Calculated properties

LaNiCu2 (P-1) by r2SCAN -> magnitude of e²qQ/h at the Ni site 26.7 MHz, highest pure quadrupole resonance frequency of nickel 13.7 MHz
HfRh5Si (P4/mmm) by r2SCAN -> color coordinate L* 77, CIE a* 5, CIELAB b* -5, colour coordinate C* (CIELAB) 7
La3Rh4P4 (Immm) by r2SCAN -> real part ε1 of the complex permittivity for 633 nm light 9.3, imaginary part of the relative permittivity at 633 nm 20
RaSiO3 (C2/c) by DD-r2SCANH with spin-orbit coupling -> calculated VBM–CBM gap 7.74 eV
GeNb3S6 (P63/mcm) by r2SCAN -> Ge-projected ⟨ωph⟩ 81 1/cm, Nb-projected ⟨ωph⟩ 209 1/cm, S-projected ⟨ωph⟩ 288 1/cm
Sr3Ga2As4 (C2/c) by r2SCANh -> net spin moment 0.00 μ_B/atom
t-HfO2 by HSE06 -> calculated direct band gap 6.45 eV, calculated band gap including spin-orbit coupling 6.37 eV, calculated smallest same-k valence-to-conduction gap with SOC 6.44 eV; vs observed: HfO2 (phase not stated): smallest direct gap 5.9 eV, band gap 5.5 eV
Hf3SnO8 (I-42m), +3.6% biaxial strain in the (001) plane, other dimensions held by r2SCAN+D3(BJ)-ATM (remark: without LO-TO splitting) -> highest phonon wavenumber at q = 0 (without LO–TO splitting) 671 1/cm
Ce2Tc2Ge2C (C2/m) by r2SCAN -> technetium electric field gradient (Vzz) -2.40 ×10²¹ V/m², ηQ(Tc) 0.21, magnitude of e²qQ/h at the Tc site 7.47 MHz, highest pure quadrupole resonance frequency of technetium 1.24 MHz, germanium electric field gradient (Vzz) 10.8 ×10²¹ V/m², ηQ(Ge) 0.38
Ag2GaAlTe4 (I-4) by r2SCAN+rVV10 and r2SCAN -> Fröhlich polaron constant α of conduction electrons 0.173, electron polaron binding energy 4.4 meV, electron polaron mass 0.12 m_e, Fröhlich coupling constant α for holes 0.291, binding energy of the hole polaron 7.5 meV
β-glycine (C2H5O2N) by HSE06 -> calculated direct band gap 7.12 eV, calculated band gap including spin-orbit coupling 7.00 eV
BaAgPS4 (I-4) by r2SCAN+rVV10 -> convex hull distance ΔE_hull 140 meV per atom, cohesive energy (E_coh) 3.93 eV per atom, crystal density 3.42 g/cm^3
Sc4S3 (Cmmm) by r2SCAN -> r2SCAN London penetration depth λL in the clean limit, including any SOC correction 79 nm, clean-limit coherence length (r2SCAN, with any SOC correction) 2512 nm, λ × mean-squared phonon energy from r2SCAN (SOC correction included, if any) 220 meV², ω_log 20.9 meV
Rb3IO5 (Cmcm), holes by r2SCAN + SOC (remark: The holes are so heavy that they may hop rather than move in bands, which the calculation assumes) -> Seebeck coefficient (1e+18 cm⁻³ doping, 600 K) 817 μV K⁻¹, Seebeck coefficient (1e+19 cm⁻³ doping, 600 K) 618 μV K⁻¹, Seebeck coefficient (1e+20 cm⁻³ doping, 600 K) 420 μV K⁻¹, Seebeck coefficient (1e+21 cm⁻³ doping, 600 K) 221 μV K⁻¹
Sc3Te2Se (P-3m1), -1.5% uniaxial strain along [0001] by PBEsol -> wavenumber of the lowest-lying optical phonon at the Brillouin zone centre (negative if imaginary) 100.3 1/cm
BeHg2Te3 (Cmc21) by PBEsol -> polycrystalline transverse sound velocity 1.635 km/s, ΘD (elastic) 176.3 K
Ag6InAl (R-3) by r2SCAN -> a-axis lattice constant 7.726 Å, lattice constant c 8.475 Å
WHfS4 (C2/m) by BEEF-vdW -> volume per atom 21.6 A^3/atom
Zn4SeS3 (P-43m) by r2SCAN -> average on-site force constant of Zn 108 N/m, average on-site force constant of Se 159 N/m, average on-site force constant of S 151 N/m
SrLaSi3 (Cmcm) by r2SCAN -> magnitude of e²qQ/h at the La site 4.86 MHz, highest pure quadrupole resonance frequency of lanthanum 1.01 MHz
RbTaSCl4 (C2), -2% biaxial strain in the (010) plane by PBEsol (remark: without LO-TO splitting) -> highest phonon wavenumber at q = 0 (without LO–TO splitting) 468 1/cm
HfZrV2S8 (C2/m) by r2SCAN+D3(BJ) -> average DOS within approximately ±0.4 eV of the Fermi level 0.401 states/eV per atom, spin polarization ratio near the Fermi energy 85.11 %, largest atomic spin magnetic moment 1.198 μB
Sr2P2O2S3 (C2/m) by DD-r2SCANH+SOC -> calculated VBM–CBM gap 1.63 eV
Rb3BiO (Cm), interstitial H by r2SCAN+rVV10, against HSE06's band edges -> donor depth below Ec 0.78 eV, acceptor charge transition level referenced to the VBM 0.46 eV, depth of the defect's deepest level from the nearer band edge 0.46 eV, formation energy of H_i⁺ at the VBM 0.51 eV
Sr6Ca2N4Se (R3m), +1.6% biaxial strain in the (0001) plane, other dimensions held by PBEsol -> wavenumber of the lowest-lying optical phonon at the Brillouin zone centre (negative if imaginary) 59.95 1/cm
LiNb3O8 (Cmcm) by r2SCAN -> electron m* (∥ a) 0.61 m_e, electron effective mass along c 0.94 m_e
BaTe3 (P-421m) by r2SCAN+rVV10 -> specific heat capacity at constant volume cV (T = 298 K) 0.189 J g⁻¹ K⁻¹
Li5Ti10B24 (P2/m) by r2SCAN -> E_form -0.89 eV per atom
TaAu2Zn (P4/mmm) by r2SCAN -> absorptive part of the interband relative permittivity at 0.5 eV 40, absorptive part of the interband relative permittivity at 0.75 eV 27, absorptive part of the interband relative permittivity at 1 eV 29, absorptive part of the interband relative permittivity at 1.25 eV 19, absorptive part of the interband relative permittivity at 1.5 eV 12, absorptive part of the interband relative permittivity at 2 eV 8.5
Y4Hf3O12 (P-1) by PBEsol (remark: doubtful) -> me* 1.61 m_e
Y6In5Ga (Cmmm), (100) face, 7.8 Å film by vdW-DF3-opt2 -> work function Φ 3.94 eV
CdAs2 (I4122), -1.5% biaxial strain in the (110) plane by r2SCAN -> wavenumber of the lowest-lying optical phonon at the Brillouin zone centre (negative if imaginary) 50.04 1/cm